DFT results

compound, space group, theory, volume [Å³ per atom]
scheelite-type BaO4W, -, vdW-DF3-opt2, 16.8
copper phosphide (Cu5P), C2/m, r2SCAN meta-GGA, 11.7
MgMoRu2, Fm-3m, r2SCAN meta-GGA, 14.5
intermetallic PdPt5Cu2, I4/mmm, GGA-PBEsol, 14.1